* V6O13 (C2/m): HSE06 hybrid DFT unit-cell volume (Z = 2) 432.1 Å³
* monoclinic RbMn$_{2}$I$_{5}$ (C2, no. 5): r2SCAN meta-GGA unit cell volume 694.2 Å³, number of atoms in the cell 16
* tetragonal WRuNi$_{2}$ (P4/mmm, no. 123): DFT (PBEsol) conventional cell volume (Z = 1) 49.46 Å³
* triclinic Li$_{4}$Fe$_{4}$V$_{4}$O$_{15}$(OH) (P1, no. 1): r²SCAN+U volume of the conventional unit cell 315.8 Å³, number of formula units Z 1, volume per atom 10.89 Å³
* orthorhombic TiPbCSn (Pmm2, no. 25): DFT (PBEsol) volume of the unit cell (Z = 1) 84.47 Å³, volume per atom 21.12 Å³
* bcc Ba: DFT-LDA cell volume (2 atoms) 107.7 Å³, volume per atom 53.84 Å³
* PdSe (P63/mmc): vdW-DF3-opt2 cell volume (4 atoms) 73.70 Å³
* MnCo2Al3 (P-3m1): r2SCAN meta-GGA unit cell volume 73.68 Å³, number of atoms in the cell 6
* LaCuZnSi2 (I-4m2): r2SCAN meta-GGA unit-cell volume 177.0 Å³, number of formula units Z 2, volume per atom 17.70 Å³
* cubic U$_{4}$CoGa$_{12}$ (Im$\bar{3}$m, no. 229): r2SCAN meta-GGA conventional cell volume 625.3 Å³, number of atoms in the cell 34, volume per atom 18.39 Å³
* hexagonal Hf$_{4}$AsGaN$_{2}$ (P$\bar{6}$m2, no. 187): DFT (PBEsol) volume of the conventional unit cell 120.4 Å³, number of atoms in the cell 8
* orthorhombic Hf$_{3}$NiPd$_{2}$GaAl$_{2}$ (Amm2, no. 38): r2SCAN meta-GGA cell volume V (18 atoms) 298.8 Å³
* wurtzite MgS (P6$_{3}$mc, no. 186): PET-OMat-S (machine-learned potential) unit cell volume 92.31 Å³, number of atoms in the cell 4
* monoclinic LaYAg$_{2}$W$_{4}$O$_{16}$ (C2, no. 5): DFT (PBEsol) cell volume 625.5 Å³, number of formula units Z 2
* trigonal WVSSe$_{2}$Te (P3m1, no. 156): r²SCAN+rVV10 unit-cell volume 253.7 Å³, number of formula units Z 2, volume per atom 21.14 Å³
* monoclinic Y$_{6}$AsPSe$_{4}$ (C2/m, no. 12): r2SCAN meta-GGA volume of the conventional unit cell 573.7 Å³, number of formula units Z 2
* tetragonal TiTa$_{2}$W (P4/mmm, no. 123): DFT (PBEsol) unit-cell volume 67.23 Å³, number of atoms in the cell 4
* trigonal PtAu$_{2}$Bi$_{6}$ (P$\bar{3}$1m, no. 162): r²SCAN+rVV10 unit cell volume (Z = 1) 254.5 Å³
* L21 Ti$_{2}$FeAl: DFT (PBE) unit cell volume 237.8 Å³, number of atoms in the cell 16
* tetragonal BaSrGa$_{6}$Al$_{2}$ (P4mm, no. 99): DFT (PBEsol) volume of the unit cell (10 atoms) 217.7 Å³
* orthorhombic Ba$_{2}$Pd$_{2}$SiGe$_{5}$ (Amm2, no. 38): optB88-vdW unit-cell volume 455.3 Å³, number of atoms in the cell 20
* Sr2LuPO6 (Fm-3m): MS0 cell volume V (40 atoms) 474.4 Å³, volume per atom 11.86 Å³
* orthorhombic Ti$_{2}$AuB$_{2}$ (Cmmm, no. 65): r²SCAN+SOC cell volume (10 atoms) 117.2 Å³, volume per atom 11.72 Å³
* GdCrO3 (Cmcm): r²SCAN+U unit cell volume 221.2 Å³, number of atoms in the cell 20, volume per atom 11.06 Å³